Simulation summary

rhombohedral CsLaPo2 (R-3m) / r2SCAN+rVV10 / unit cell volume (hexagonal axes) 543.8 Å³ / number of atoms in the cell 12
trigonal Eu5O5Br3 (P3m1) / DFT (PBE) / volume of the conventional unit cell 281.4 Å³ / number of formula units Z 1 / volume per atom 21.65 Å³
cubic LiCuAl2 (Fm-3m) / DFT (PBE) / cell volume 220.8 Å³ / number of atoms in the cell 16
rhombohedral LuSc(BO3)2 (R-3) / hybrid DFT (HSE06) / volume of the unit cell (hexagonal axes) 320.1 Å³ / number of formula units Z 3
TaMo (Pm-3m) / EAM (force field) / conventional cell volume 33.45 Å³ / number of formula units Z 1
cubic ScPb2SbO6 (Fm-3m) / DFT (PBEsol) / unit cell volume (40 atoms) 529.7 Å³
orthorhombic copper antimony disulfide (CuSbS2) (Pnma) / PET-OMat-S (machine-learned potential) / volume of the unit cell (16 atoms) 339.5 Å³
rhombohedral BaCd(CO3)2 (R-3) / r2SCANh / conventional cell volume (hexagonal axes) 414.3 Å³ / number of atoms in the cell 30 / volume per atom 13.81 Å³
orthorhombic Pt6Zn3Al2Ga (Cmmm) / PET-OMat-S (machine-learned potential) / conventional cell volume (Z = 2) 353.6 Å³
tetragonal Cs2MgPbSe4 (I-42m) / hybrid DFT (HSE06) / cell volume V (Z = 2) 552.6 Å³ / volume per atom 34.53 Å³
cubic Ba2AuBi (Fm-3m) / optB86b-vdW / conventional cell volume (16 atoms) 562.4 Å³
tetragonal MgZr2Pd3 (P4/mmm) / DFT-LDA / volume of the unit cell 101.3 Å³ / number of formula units Z 1
tetragonal Li2Mg3Ti5O3N5F2 (P4/mmm) / r2SCAN+rVV10 / unit cell volume (20 atoms) 183.8 Å³
monoclinic ordered Sn0.5Si0.125Ge0.375 (Cm) / PET-OMat-S (machine-learned potential) / cell volume (16 atoms) 470.7 Å³
cubic Au3VSe4 (P-43m) / DFT (PBEsol) / cell volume 210.1 Å³ / number of atoms in the cell 8
PbSi3Ge4 (P3m1) / SevenNet-0 (machine-learned potential) / unit cell volume (Z = 2) 394.9 Å³
trigonal Tl3V5O14 (P31m) / r2SCAN+U+rVV10 / unit cell volume (22 atoms) 323.0 Å³
trigonal ordered CdS0.875Se0.125 (P3m1) / DFT (PBEsol) / cell volume V 400.2 Å³ / number of atoms in the cell 16 / volume per atom 25.01 Å³
monoclinic Mg3In2Ga2 (C2/m) / DFT (r2SCAN) / unit cell volume 300.2 Å³ / number of formula units Z 2 / volume per atom 21.44 Å³
trigonal tungsten semicarbide (W2C) (P-31m) / PET-OMAD-S (machine-learned potential) / volume of the unit cell (Z = 3) 111.2 Å³
rhombohedral V3Mo2 (R-3m) / AM05 / unit cell volume (hexagonal axes, Z = 3) 206.8 Å³ / volume per atom 13.79 Å³
Al2GaAs3 (Imm2) / DFT (PBE) / unit cell volume (Z = 2) 284.6 Å³
orthorhombic BaPd2O3 (Cmmm) / DFT (PBEsol) / cell volume 189.3 Å³ / number of formula units Z 2
cubic ordered Zn0.75Hg0.25Te (P-43m) / Stillinger-Weber (force field) / cell volume (8 atoms) 236.9 Å³ / volume per atom 29.61 Å³
C15 CaPd2 / SCAN / unit cell volume 445.1 Å³ / number of atoms in the cell 24
orthorhombic Mn5Ga3 (Cmmm) / DFT (r2SCAN) / cell volume (Z = 2) 226.6 Å³ / volume per atom 14.16 Å³
tetragonal RbNaTe (P4/nmm) / DFT (PBE) / unit cell volume 230.1 Å³ / number of atoms in the cell 6
monoclinic Pd2AsSe (P2_1/c) / DFT (r2SCAN) / unit cell volume (16 atoms) 290.5 Å³
KCu3S2 (C2/m) / HSE06+D3 / volume of the conventional unit cell 403.9 Å³ / number of formula units Z 4
rhombohedral TlZn25PS25 (R3) / DFT (r2SCAN) / unit cell volume (hexagonal axes) 3100 Å³ / number of atoms in the cell 156
orthorhombic W2RuAg (Cmmm) / optB88-vdW / unit-cell volume 124.1 Å³ / number of formula units Z 2 / volume per atom 15.51 Å³
stannite-type CZGSe / DFT (r2SCAN) / unit-cell volume (16 atoms) 348.3 Å³